1. triclinic FeCo5 in P-1, no. 2: r2SCAN magnetization M 2.1 μB per atom
2. monoclinic WTiSiGe3 in C2, no. 5: HSE12+SOC computed electronic band gap 0.0 eV
3. HgCd2Cl6 in C2/m: r2SCAN+rVV10 shifted to the HSE06 gap RI at 589 nm (vibration direction 32° from a) 1.92, real part of the refractive index for E ∥ b at 589 nm 1.97, 589 nm refractive index for polarization 43° off the c-axis 1.97
4. rhombohedral Sc2SeS in R3m, no. 160, (10-11) slab, outermost layer Se, subsurface Sc: r2SCAN work function φ 4.1 eV
5. cubic YRhTe in F-43m, no. 216: r2SCAN+SOC (remark: The undoped crystal's own electrons and holes change the coefficient by 10 μV/K or more up to 10¹⁹ per cm³ at 900 K, and the second set's often at heavier doping and lower temperature too. Those values hang on the gap, and on giving electrons and holes the same relaxation time. r2SCAN usually makes a gap too narrow. HSE06 gives these bands a gap of 0.79 eV) thermopower of the undoped material at 300 K assuming DOS-proportional scattering -414 μV/K, thermopower of the undoped material at 600 K assuming DOS-proportional scattering -89 μV/K, thermopower of the undoped material at 900 K assuming DOS-proportional scattering 32 μV/K
6. GeIr2O7 in C2/c: r2SCAN+rVV10 maximum on-site magnetic moment 0.30 μ_B, net magnetization 0.00 T, magnitude of the spin polarization at the Fermi level 0.00 %, energy gain of the FM state over the most stable alternative spin configuration -16 meV per magnetic atom
7. Sc2CdO in R-3m, (10-17) surface: r2SCAN surface formation energy 1.3 J/m2
8. Sc2SiO5 in I41/amd: GW (G0W0@r2SCAN) computed smallest direct gap 5.88 eV, quasi-particle pole strength at the valence band top 0.78, CBM quasiparticle weight Z 0.81
9. Zr8Ni3Au in C222: r2SCAN interband contribution to ε_2 at 0.5 eV 125, interband contribution to ε_2 at 0.75 eV 86, interband contribution to ε_2 at 1 eV 59, interband contribution to ε_2 at 1.25 eV 44, interband contribution to ε_2 at 1.5 eV 29, interband contribution to ε_2 at 2 eV 20
10. tetragonal SrIrPtGa2 in P4/nmm, no. 129: r2SCAN nearest-neighbour Ir–Ga distance 2.49 Å, nearest-neighbour Pt–Ga distance 2.55 Å, nearest-neighbour Sr–Ga distance 3.30 Å
11. Cd5SSeTe3 in Cm: MS-PBEl (remark: doubtful: it includes the strain energy of another functional's geometry) ΔH_f -0.5 eV per atom
12. rhombohedral BaMg2Zn2Ge2 in R-3m, no. 166: r2SCAN interband contribution to ε_2 at 0.5 eV 5.3, interband contribution to ε_2 at 0.75 eV 20, interband contribution to ε_2 at 1 eV 16, interband contribution to ε_2 at 1.25 eV 20, interband contribution to ε_2 at 1.5 eV 24, interband contribution to ε_2 at 2 eV 22
13. orthorhombic ZrO2 in Pbcn, no. 60, oxygen-site vacancy (V_O): the study of a defect in HSE06 (with r2SCAN's lattice and size correction) depth of the defect donor level from the conduction band edge (HSE06 hybrid functional) 1.68 eV, defect acceptor charge transition level (CTL) relative to E_V from the HSE06 hybrid functional 5.34 eV, energy distance from the anion vacancy's deepest charge transition level to the closer band edge with the HSE06 hybrid functional 2.14 eV
14. orthorhombic V6Mo5Ge in Immm, no. 71: r2SCAN ħω_p (intraband, unscreened) 3.78 eV, unscreened plasma energy (minimum over polarisation directions) 3.54 eV, lowest-energy plasmon 12.52 eV, plasmonic figure of merit −ε′/ε″ at 633 nm 0.06, solar absorptivity of the opaque material 36 %, T_lum (film thickness 10 nm) 15 %
15. orthorhombic Rb3OCl in Pnma, no. 62: r2SCAN+rVV10 average QTAIM atomic volume of Rb 28.2 Å³, average QTAIM atomic volume of O 21.4 Å³, average QTAIM atomic volume of Cl 36.3 Å³
16. orthorhombic Ba2PtRhN2 in Pmmm, no. 47: r2SCAN average QTAIM atomic volume of Ba 24.4 Å³, average QTAIM atomic volume of Pt 26.1 Å³, average QTAIM atomic volume of Rh 24.5 Å³, average QTAIM atomic volume of N 12.7 Å³
17. bytízite (Cu3SbSe3), antimony-on-selenium antisite defect (Sb_Se), 4c site (0.01, 0.25, 0.36), most favorable growth conditions for this defect: r2SCAN with HSE06 band edges defect formation energy at mid-gap 0.81 eV
18. tetragonal Zr2CuAl8 in P4/mmm, no. 123: r2SCAN volume per atom 17 Å³ per atom
19. C12H20Si2 in C2221: r2SCAN+rVV10 nearest-neighbour C–H distance 1.09 Å, d_NN(C–C) 1.21 Å, nearest-neighbour Si–C distance 1.87 Å
20. monoclinic Fe2Nb4O13 in C2/m, no. 12: r2SCAN magnetization M 0.0 μB per atom
21. TiIr4In3 in I4/mmm: LDA (remark: doubtful: it includes the strain energy of another functional's geometry) ΔH_f -0.3 eV per atom
22. hR3-CaSi2: r2SCAN one-dimensional rms displacement of Ca atoms at 0 K 0.051 Å, one-dimensional rms displacement of Si atoms at 0 K 0.051 Å
23. orthorhombic TaRuNiCu in Pmmm, no. 47, -0.8% isotropic strain within the (001) plane: PET-OMat-S (machine-learned potential) lowest optical-branch frequency at the BZ center (negative for an imaginary mode) 137.2 1/cm
24. orthorhombic KAu4Sn6 in Fddd, no. 70: r2SCAN ħω_p (intraband, unscreened) 3.64 eV, unscreened plasma energy (minimum over polarisation directions) 2.28 eV, lowest-energy plasmon 11.85 eV, plasmonic figure of merit −ε′/ε″ at 633 nm 0.39, solar absorptivity of the opaque material 33 %, T_lum (film thickness 10 nm) 21 %
25. tetragonal ScMgPd2 in P4/mmm, no. 123: r2SCAN resistivity ρ at 300 K 9 μΩ cm
26. orthorhombic Ni2CuAl in Cmmm, no. 65: r2SCAN interband contribution to ε_2 at 0.5 eV 30, interband contribution to ε_2 at 0.75 eV 32, interband contribution to ε_2 at 1 eV 36, interband contribution to ε_2 at 1.25 eV 34, interband contribution to ε_2 at 1.5 eV 25, interband contribution to ε_2 at 2 eV 17
27. tetragonal YNiRh4Ga2 in P4/mmm, no. 123: r2SCAN+SOC μ_orb of Ni (spins ∥ c) 0.063 μ_B, orbital moment μ_L of Ni for spins parallel to the a axis 0.085 μ_B
28. tetragonal Ba2NiGa7 in P-4m2, no. 115: r2SCAN interband contribution to ε_2 at 3 eV 15, interband contribution to ε_2 at 5 eV 6.7
29. alpha-BeO: WC computed electronic band gap 7.5 eV [experiment: band gap = 10.6 eV]
30. monoclinic La2N2S in C2/c, no. 15: r2SCAN bulk/shear modulus ratio 1.67, speed of longitudinal sound waves 5.29 km/s, shear wave velocity 3.05 km/s, v_m 3.39 km/s, Debye temperature θ_D 377 K, lower limit of lattice thermal conductivity 0.89 W/mK
31. hexagonal Ca5V3O13 in P6_3/m, no. 176: r2SCAN volume per atom 14 Å³ per atom
32. monoclinic WMn3B4 in Pm, no. 6: r2SCAN volume per atom 9 Å³ per atom